Computed values

HSE06+SOC gives hole-type charge carriers in BiSb₃Te₆ (R3m) a Seebeck coefficient at 600 K and a carrier concentration of 1e+18 cm⁻³ of 95 μV/K, a Seebeck coefficient at 600 K and a carrier concentration of 1e+19 cm⁻³ of 196 μV/K and a Seebeck coefficient at 600 K and a carrier concentration of 1e+20 cm⁻³ of 159 μV/K.

HSE06+SOC predicts that n-type conduction in wolframite-type indium niobate has a Seebeck coefficient at 600 K and a carrier concentration of 1e+18 cm⁻³ of -739 μV/K, a Seebeck coefficient at 600 K and a carrier concentration of 1e+19 cm⁻³ of -541 μV/K, a Seebeck coefficient at 600 K and a carrier concentration of 1e+20 cm⁻³ of -346 μV/K and a Seebeck coefficient at 600 K and a carrier concentration of 1e+21 cm⁻³ of -166 μV/K.

HSE06+SOC gives hole-type charge carriers in YAsS (Pnma) a Seebeck coefficient at 600 K and a carrier concentration of 1e+18 cm⁻³ of -64 μV/K, a Seebeck coefficient at 600 K and a carrier concentration of 1e+19 cm⁻³ of 17 μV/K and a Seebeck coefficient at 600 K and a carrier concentration of 1e+20 cm⁻³ of 48 μV/K.

r2SCAN+SOC predicts that n-type conduction in okayamalite (Ca₂SiB₂O₇) has a Seebeck coefficient at 600 K and a carrier concentration of 1e+18 cm⁻³ of -520 μV/K, a Seebeck coefficient at 600 K and a carrier concentration of 1e+19 cm⁻³ of -324 μV/K, a Seebeck coefficient at 600 K and a carrier concentration of 1e+20 cm⁻³ of -146 μV/K and a Seebeck coefficient at 600 K and a carrier concentration of 1e+21 cm⁻³ of -49 μV/K.

r2SCAN+SOC predicts that n-type conduction in RbIn₃Cr₂O₈(OH)₆ (R-3m) (remark: The electrons are so heavy that they may hop rather than move in bands, which the calculation assumes) has a Seebeck coefficient at 600 K and a carrier concentration of 1e+18 cm⁻³ of -818 μV/K, a Seebeck coefficient at 600 K and a carrier concentration of 1e+19 cm⁻³ of -619 μV/K, a Seebeck coefficient at 600 K and a carrier concentration of 1e+20 cm⁻³ of -421 μV/K and a Seebeck coefficient at 600 K and a carrier concentration of 1e+21 cm⁻³ of -221 μV/K.